- MgZn₂F₆ (P3̄1m): r2SCAN electron density of states mass 0.51 m_e, effective density of conduction states at 300 K 9e+18 per cm³, hole mass 3.2 m_e, hole density of states mass 5.0 m_e, effective density of valence states at 300 K 2.8e+20 per cm³, distance to the next valence band 0.00 eV
- CsPmIn₂Br₆ (R3): r2SCAN+rVV10 electron density of states mass 4.6 m_e, effective density of conduction states at 300 K 2.5e+20 per cm³, distance to the next conduction band 0.05 eV, hole mass 2.5 m_e, hole density of states mass 2.1 m_e, effective density of valence states at 300 K 7.8e+19 per cm³
- GeSeBr (C2/m): r2SCAN+rVV10 electron density of states mass 1.2 m_e, effective density of conduction states at 300 K 3.4e+19 per cm³, distance to the next conduction band 0.49 eV, hole mass 0.90 m_e, hole density of states mass 1.1 m_e, effective density of valence states at 300 K 3.1e+19 per cm³
- KBeScF₆ (P2₁/m): r2SCAN electron density of states mass 11 m_e, effective density of conduction states at 300 K 9.4e+20 per cm³, distance to the next conduction band 0.21 eV, hole mass 9.8 m_e, hole density of states mass 7.7 m_e, effective density of valence states at 300 K 5.3e+20 per cm³
- GaNbO₄ (Pnc2): r2SCAN electron density of states mass 13 m_e, effective density of conduction states at 300 K 1.2e+21 per cm³, distance to the next conduction band 0.00 eV, hole mass 2.3 m_e, hole density of states mass 6.2 m_e, effective density of valence states at 300 K 3.9e+20 per cm³
- Zn₂P₂O₇ (P1̄): r2SCAN electron density of states mass 0.44 m_e, effective density of conduction states at 300 K 7.3e+18 per cm³, distance to the next conduction band 3.12 eV, hole mass 1.6 m_e, hole density of states mass 2.1 m_e, effective density of valence states at 300 K 7.5e+19 per cm³
- AgAsTeO₆ (P3̄1c): r2SCAN electron density of states mass 0.36 m_e, effective density of conduction states at 300 K 5.5e+18 per cm³, distance to the next conduction band 0.85 eV, hole mass 1.7 m_e, hole density of states mass 9.4 m_e, effective density of valence states at 300 K 7.3e+20 per cm³
- Sc2SiO4(CO3) (P-1): r2SCAN electron density of states mass 7.0 m_e, effective density of conduction states at 300 K 4.7e+20 per cm³, distance to the next conduction band 0.23 eV, hole mass 6.3 m_e, hole density of states mass 6.9 m_e, effective density of valence states at 300 K 4.6e+20 per cm³
- Y6WO12 (R-3): r2SCAN electron density of states mass 13 m_e, effective density of conduction states at 300 K 1.2e+21 per cm³, distance to the next conduction band 0.05 eV, hole mass 3.8 m_e, hole density of states mass 12 m_e, effective density of valence states at 300 K 1e+21 per cm³
- Cs₂AgBiF₆ (Fm3̄m): r2SCAN electron density of states mass 2.1 m_e, effective density of conduction states at 300 K 7.7e+19 per cm³, distance to the next conduction band 1.22 eV, hole mass 0.94 m_e, hole density of states mass 2.3 m_e, effective density of valence states at 300 K 8.6e+19 per cm³
- Ca2NiC4 (Ibam): r2SCAN electron density of states mass 1.9 m_e, effective density of conduction states at 300 K 6.3e+19 per cm³, distance to the next conduction band 0.00 eV, hole mass 0.78 m_e, hole density of states mass 3.8 m_e, effective density of valence states at 300 K 1.8e+20 per cm³
- Rb₂BaPu₂O₇ (I4/mmm): r2SCAN electron density of states mass 17 m_e, effective density of conduction states at 300 K 1.8e+21 per cm³, distance to the next conduction band of its spin 0.01 eV, distance to the conduction bottom of the other spin 0.00 eV, hole mass 4.6 m_e, hole density of states mass 6.3 m_e